Simulation summary

[WC] Mn2PtGe [P4/mmm, tetragonal] (remark: doubtful: it includes the strain energy of another functional's geometry): formation energy = -0.1 eV per atom
[r²SCAN+U] ZnFeGe2O6 [C2/c, monoclinic]: formation energy = -1.8 eV per atom
[DFT-r2SCAN] Cs4Mg3Br4Cl6 [I4/mmm, tetragonal]: formation energy = -2.1 eV per atom
[DFT-r2SCAN] samarium orthoantimonate [P2_1/c, monoclinic]: formation energy = -2.6 eV per atom
[DFT-r2SCAN] Sr6Pd2Pt [Pnnm, orthorhombic]: formation energy = -0.5 eV per atom
[r²SCAN+rVV10] Bi3MnSe6 [P2_1/m, monoclinic]: formation energy = -0.5 eV per atom
[DFT-r2SCAN] LaBi2O4Br [P2_1/c, monoclinic]: formation energy = -2.1 eV per atom
[MACE-MPA-0 (machine-learned potential)] In4BiSb3S8 [R-3m, rhombohedral]: formation energy = -0.3 eV per atom
[rVV10] GaSbSe4 [P-42c, tetragonal]: formation energy = -0.2 eV per atom
[AM05] TiVPd4 [C2/m, monoclinic] (remark: doubtful: it includes the strain energy of another functional's geometry): formation energy = -0.5 eV per atom
[r²SCAN+U+rVV10] HgMn3I8 [R-3m, rhombohedral]: formation energy = -0.7 eV per atom
[r²SCAN+rVV10] InTeBr [P21/c]: formation energy = -0.7 eV per atom
[DFT-r2SCAN] Ta5Ni8 [R-3m]: formation energy = -0.2 eV per atom
[r²SCANh] SrNb2O6 [P21/c]: formation energy = -3.1 eV per atom
[DFT-r2SCAN] BaCu3GaS4 [P3_221, trigonal]: formation energy = -0.9 eV per atom
[DFT-r2SCAN] B2 PdAl [Pm-3m]: formation energy = -0.9 eV per atom [measured: PdAl (phase not stated): formation enthalpy -180 kJ/mol, or -0.95 eV/atom]
[r²SCAN+U] Mn16O3SeF24 [I222]: formation energy = -2.7 eV per atom
[DFT-r2SCAN] Ti4InGeN2 [P-6m2, hexagonal]: formation energy = -1.3 eV per atom
[DFT-r2SCAN] BaCdIn3 [I4mm]: formation energy = -0.5 eV per atom
[DFT-r2SCAN] CuIn3Ga3Ge2 [P-62m, hexagonal]: formation energy = 0.1 eV per atom
[rVV10] jeppeite (potassium hexatitanate): formation energy = -3.1 eV per atom
[revTPSS] LaGaAsBi [C222_1, orthorhombic] (remark: doubtful: it includes the strain energy of another functional's geometry): formation energy = -0.8 eV per atom
[PBEsol+D3(BJ)] BaSr3O4 [Cmmm, orthorhombic]: formation energy = -3.1 eV per atom
[r²SCAN+U] vanadium(III) oxide chloride [I4/m, tetragonal]: formation energy = -2.0 eV per atom [measured: VOCl (orthorhombic, Pmmn): formation enthalpy -609 kJ/mol]